At the SevenNet-0 (machine-learned potential) level, MnP-type ZrTe shows a unit cell volume (8 atoms) of 198.7 Å³.
According to r2SCAN, the barium calcium platinum oxide Ba2CaPtO6 (Fm-3m, no. 225) has a conventional cell volume (40 atoms) of 586.8 Å³.
According to r2SCAN+U, MnSO4·H2O (C2, no. 5) has a volume of the unit cell (18 atoms) of 217.8 Å³.
At the HISS level, HgIn4As4O (R3m) shows a unit cell volume (hexagonal axes) of 775.8 Å³, a number of atoms in the cell of 30 and a volume per atom of 25.86 Å³.
According to PBEsol, the calcium cadmium fluoride Ca3CdF8 (Pm-3m, no. 221) has a volume of the conventional unit cell of 159.3 Å³, a number of atoms in the cell of 12 and a volume per atom of 13.28 Å³.
At the r2SCAN level, the thallium indium iodide TlIn3I4 (Pm, no. 6) shows a volume of the conventional unit cell (Z = 1) of 308.3 Å³ and a volume per atom of 38.54 Å³.
At the PET-MAD-S 1.6 (machine-learned potential) level, W8SiCN6 (Fmm2) shows a volume of the conventional unit cell (64 atoms) of 694.6 Å³.
According to RPBE, rhombohedral BaTiO3 has a unit cell volume (hexagonal axes) of 209.5 Å³ and a number of atoms in the cell of 15.
According to PET-MAD-S 1.6 (machine-learned potential), the cadmium lead tin sulfide CdPb3Sn2S6 (Pm, no. 6) has a volume of the conventional unit cell of 302.0 Å³, a number of atoms in the cell of 12 and a volume per atom of 25.16 Å³.
According to r2SCAN, RaPbSO6 (P312) has a volume of the conventional unit cell of 137.2 Å³ and a number of formula units Z of 1.
At the r2SCAN level, the lanthanum boride LaB6 (Pm-3m, no. 221) shows a cell volume of 71.60 Å³, a number of formula units Z of 1 and a volume per atom of 10.23 Å³.
At the PET-OMat-S (machine-learned potential) level, the Ti-Cr-Mn compound Ti3CrMn4 (P4/mmm, no. 123) shows a cell volume (Z = 1) of 101.9 Å³.
According to r2SCAN+rVV10, Cu2ZnSiTeS3 (Cm, no. 8) has a cell volume V of 313.3 Å³ and a number of formula units Z of 2.
At the optB86b-vdW level, rutile IrO2 shows a conventional cell volume of 64.32 Å³ and a number of atoms in the cell of 6.
According to r2SCAN+rVV10, Ga2SbAs (Pna21, no. 33) has a unit-cell volume of 404.8 Å³ and a number of formula units Z of 4.
According to HSE06, In4GeSb2S (I-42m, no. 121) has a unit cell volume of 502.5 Å³ and a number of formula units Z of 2.
At the r2SCAN level, the Hf-Al-Pb compound Hf4AlPb (I422, no. 97) shows a unit-cell volume of 258.4 Å³, a number of formula units Z of 2 and a volume per atom of 21.53 Å³.
According to PBEsol, Sr2SnO2S2 (C2/m, no. 12) has a unit cell volume of 273.3 Å³ and a number of atoms in the cell of 14.
At the r2SCAN level, the nickel gold antimonide NiAuSb2 (P-3m1, no. 164) shows a conventional cell volume of 81.44 Å³ and a number of formula units Z of 1.
According to PET-OMat-S (machine-learned potential), In8Al (I4/mmm) has a unit cell volume (18 atoms) of 479.4 Å³.
At the vdW-DF level, ordered WS0.5Se1.5 (P3m1, no. 156) shows a cell volume V (6 atoms) of 133.2 Å³.
According to HISS+SOC, AlB3N3As (R3m, no. 160) has a volume of the unit cell (hexagonal axes) of 209.8 Å³, a number of atoms in the cell of 24 and a volume per atom of 8.742 Å³.
According to MACE-MPA-0 (machine-learned potential), the Ta-Ni-Al compound Ta2Ni3Al (P63/mmc, no. 194) has a conventional cell volume of 161.7 Å³ and a number of formula units Z of 2.
At the SevenNet-0 (machine-learned potential) level, the lithium hafnium tungsten oxide Li2HfWO6 (R3, no. 146) shows a volume of the conventional unit cell (hexagonal axes, 30 atoms) of 331.9 Å³.